At the DFT-PBEsol level, the (100) surface of CdHg3ZnTe5 in Imm2 (9.1 Å film) shows a theoretical smallest direct gap of 0.789 eV. According to HSE03, monoclinic C₆H₆IP in P2₁/m has a theoretical smallest direct gap of 3.644 eV. According to DFT-HSE06, orthorhombic SiGe in Fmmm (at 2 GPa) has a theoretical smallest direct gap of 0.715 eV. At the r²SCANh level, tetragonal AlGaBaSe₄ in P4/nbm shows a theoretical smallest direct gap of 3.226 eV.